{"formula": "ordered K0.875Na0.125", "sg": "Fm-3m", "xc": "DFT (r2SCAN)", "calculated Eg [eV]": 0.00}
{"formula": "Ca2Mo3O8", "sg": "P63mc", "xc": "r2SCAN+U", "calculated Eg [eV]": 1.52}
{"formula": "Ag7 Se1 Te3", "sg": "Cm", "xc": "r2SCAN+rVV10", "number of electrons in occupied 4p states per Se atom": 4.9, "band center ε_4p − EF of occupied Se states [eV]": -3.04}
{"formula": "As1 Ge1 La4 Se2", "sg": "P2/m", "case": "(001) face, terminated by a half layer of La over AsSe, 2 La and GeSe", "xc": "r2SCAN+rVV10", "work function [eV]": 2.35}
{"formula": "Y5Al2As", "sg": "I4/mcm", "xc": "DFT (r2SCAN)", "C11 [GPa]": 109, "C12 [GPa]": 11.5, "C13 [GPa]": 50.5, "C33 [GPa]": 68.2, "C44 [GPa]": 40.7, "C66 [GPa]": 30.5}
{"formula": "L10 PtZn", "case": "(100) face", "xc": "r2SCAN+rVV10", "work function [eV]": 4.41}
{"formula": "Ag1 Cl6 Cu1 Tl2", "sg": "I4/mmm", "xc": "r2SCAN+U+rVV10", "Tl-site Vzz [×10²¹ V/m²]": 0.89, "thallium electric field gradient (EFG) asymmetry parameter": 0.38, "Ag-site Vzz [×10²¹ V/m²]": 2.06, "silver electric field gradient (EFG) asymmetry parameter": 0.11, "Cu-site Vzz [×10²¹ V/m²]": -7.85, "copper electric field gradient (EFG) asymmetry parameter": 0.16}
{"formula": "Ba1 Nb1 O6 Sr1 Y1", "sg": "P-1", "xc": "DFT (r2SCAN)", "E(VB) − E(VB−1) [eV]": 0.00}
{"formula": "ordered Mg0.25Zn0.75S", "sg": "R3m", "case": "on the lattice of MgZn3Se4", "xc": "DFT (r2SCAN)", "lowest q = 0 optical phonon frequency ν_opt (minus sign if imaginary) [cm-1]": 55.22}
{"formula": "Fe1 Pd1 Pt1 Ta1", "sg": "I-4m2", "case": "-1% biaxial strain in the (001) plane", "xc": "EAM (force field)", "remark": "doubtful: it relaxed to a cell whose proportions differ from the given one's by over 8%", "lowest q = 0 optical phonon frequency ν_opt (minus sign if imaginary) [cm-1]": 119.7}
{"formula": "Mo2 Ni1", "sg": "I4/mmm", "xc": "DFT (r2SCAN)", "width of the photon-energy range with hyperbolic dispersion [eV]": 0.00, "absorptive part ε2 of the interband dielectric function averaged from 800 to 2500 nm": 55}
{"formula": "Cu1 O11 V4", "sg": "Cm", "xc": "DFT (r2SCAN)", "remark": "has imaginary modes; without LO-TO splitting", "highest optical phonon frequency at Γ [cm-1]": 1006}
{"formula": "C10H6N2O6Re2", "sg": "P21/m", "xc": "r2SCAN+rVV10", "number of electrons in occupied 2p states per N atom": 2.9, "occupied N 2p band center relative to the valence band maximum [eV]": -5.25, "number of electrons in occupied 1s states per H atom": 0.8, "occupied H 1s band center relative to the valence band maximum [eV]": -4.61}
{"formula": "Mg5PdAu2", "sg": "Pbam", "xc": "DFT (r2SCAN)", "reflectivity at 450 nm [%]": 70, "reflectivity at 550 nm [%]": 80, "reflectivity at 633 nm [%]": 83, "reflectivity at 650 nm [%]": 83}
{"formula": "O2 Pb1 Zr2", "sg": "I4/mmm", "xc": "DFT (r2SCAN)", "electronic density of states at the Fermi level N(EF) [per eV per atom]": 0.48}
{"formula": "Ag2BiScSe4", "sg": "P2/m", "case": "holes", "xc": "HSE06+SOC", "maximum PF/τ at room temperature [×10¹⁰ W/(m K² s)]": 19, "maximum PF/τ at 600 K [×10¹⁰ W/(m K² s)]": 48, "maximum PF/τ at 900 K [×10¹⁰ W/(m K² s)]": 74}
{"formula": "Ga1 Sr1 Zn3", "sg": "I4mm", "xc": "WC", "near-Fermi-level density of states (DOS, window half-width ≈ 0.2 eV) [states/eV per atom]": 0.432}
{"formula": "Cl1 Rh1 Se1", "sg": "P3m1", "xc": "r2SCAN+rVV10", "energy above the ground-state hull [meV/atom]": 0.0, "atomisation energy per atom [eV per atom]": 4.04, "density [g/cm^3]": 5.82}
{"formula": "Ag3 Bi3 Ge1 S8", "sg": "R-3m", "xc": "DFT (r2SCAN)", "C11 [GPa]": 111, "C12 [GPa]": 45.2, "C13 [GPa]": 43.7, "C33 [GPa]": 75.8, "C44 [GPa]": 12.9, "C14 [GPa]": -1.3}
{"formula": "Cd1 Ge1 Te4 Tl2", "sg": "I-42m", "case": "at 300 K", "xc": "r2SCAN+rVV10", "cutoff frequency for 50% of the phonon heat transport in 100 nm grains [cm-1]": 34, "cutoff frequency for 90% of the phonon heat transport in 100 nm grains [cm-1]": 85}
{"formula": "hexagonal GaN(10-10)/ZnGeN2(100) stack", "xc": "r2SCAN+rVV10", "work of separation W_sep [J/m^2]": 3.93, "shortest interatomic distance across the interface [Å]": 1.89, "interface dipole barrier [eV]": -0.157}
{"formula": "In1 La1 Mg1 Sc1", "sg": "F-43m", "xc": "DFT (r2SCAN)", "cell volume per atom [Å³ per atom]": 26.6}
{"formula": "YPd2Au", "sg": "P4/mmm", "xc": "DFT (r2SCAN)", "modulus of rigidity [GPa]": 49.8, "E [GPa]": 133, "ν": 0.34, "density [g/cm^3]": 11.6, "K [GPa]": 136, "universal anisotropy index A^U": 0.33}
{"formula": "As2 S1 Zr6", "sg": "C2/m", "xc": "DFT (r2SCAN)", "formation enthalpy [eV per atom]": -1.09}
{"formula": "Cu7 Ga1 Zn4", "sg": "P-1", "xc": "DFT (r2SCAN)", "Ga-site Vzz [×10²¹ V/m²]": 1.91, "gallium electric field gradient (EFG) asymmetry parameter": 0.05, "Ga NQCC (absolute value) [MHz]": 7.91, "highest nuclear quadrupole resonance frequency of gallium [MHz]": 3.96}
{"formula": "double perovskite Sr2MgWO6", "sg": "I4/m", "case": "interstitial H, in the growth that favours it most", "xc": "r2SCAN with HSE06 band edges", "remark": "further charges may be stable", "defect formation energy E^f for a mid-gap Fermi level [eV]": 0.66}
{"formula": "AgMn2Cl8", "sg": "P-1", "xc": "r2SCAN+U+rVV10", "energy above the ground-state hull [meV/atom]": 45, "density [g/cm^3]": 3.20}
{"formula": "Cu1 Ga1 Se1 Te1", "sg": "Cc", "xc": "r2SCAN+rVV10", "C46 [GPa]": -0.8}
{"formula": "Ba4 F19 Mg6", "sg": "I23", "xc": "DFT (r2SCAN)", "Mg NQCC (absolute value) [MHz]": 1.22, "highest nuclear quadrupole resonance frequency of magnesium [MHz]": 0.360}
{"formula": "α-RbN3", "case": "electrons", "xc": "HSE06+SOC", "Seebeck coefficient at room temperature and a carrier concentration of 1e+18 cm⁻³ [μV/K]": -520, "Seebeck coefficient at room temperature and a carrier concentration of 1e+19 cm⁻³ [μV/K]": -324, "Seebeck coefficient at room temperature and a carrier concentration of 1e+20 cm⁻³ [μV/K]": -145, "Seebeck coefficient at room temperature and a carrier concentration of 1e+21 cm⁻³ [μV/K]": -62}
{"formula": "Ca2 Cu4 Ni3", "sg": "Fmmm", "xc": "DFT (r2SCAN)", "CIELAB lightness": 81, "colour parameter a*": 0.00, "CIE 1976 b* coordinate": 6, "CIELAB chroma": 6}
{"formula": "Ag3 Pt1 Y4", "sg": "Pmm2", "xc": "DFT (r2SCAN)", "ε″ (interband, 0.5 eV)": 70, "ε″ (interband, 0.75 eV)": 54, "ε″ (interband, 1 eV)": 39, "ε″ (interband, 1.25 eV)": 29, "ε″ (interband, 1.5 eV)": 20, "ε″ (interband, 2 eV)": 9.1}